{"formula": "ordered Ta0.6Nb0.4", "sg": "I4/mmm, No. 139", "xc": "mBEEF", "volume of the conventional unit cell (10 atoms) [Å³]": 173.8, "volume per atom [Å³]": 17.38}
{"formula": "NiO4V", "sg": "P2/c, No. 13", "xc": "GGA-PBEsol", "cell volume V [Å³]": 109.0, "number of formula units Z": 2, "volume per atom [Å³]": 9.085}
{"formula": "CMo2", "sg": "P-31m, No. 162", "xc": "r²SCAN", "unit cell volume [Å³]": 112.0, "number of formula units Z": 3, "volume per atom [Å³]": 12.44}
{"formula": "HgSSe3Zn3", "sg": "Pm, No. 6", "xc": "r²SCAN", "unit-cell volume [Å³]": 187.8, "number of formula units Z": 1, "volume per atom [Å³]": 23.47}
{"formula": "BaO5PtY2", "sg": "P4/mbm, No. 127", "xc": "r²SCAN", "unit-cell volume [Å³]": 252.0, "number of atoms in the cell": 18, "volume per atom [Å³]": 14.00}
{"formula": "Hf4Ru5In", "sg": "P4/mmm", "xc": "r²SCAN", "conventional cell volume [Å³]": 167.7, "number of atoms in the cell": 10}
{"formula": "NiCr2S4", "sg": "C2/m", "xc": "r²SCAN", "unit cell volume (Z = 2) [Å³]": 225.7, "volume per atom [Å³]": 16.12}
{"formula": "Li4O8SSe", "sg": "P-1, No. 2", "xc": "r²SCAN", "unit cell volume (28 atoms) [Å³]": 342.1, "volume per atom [Å³]": 12.22}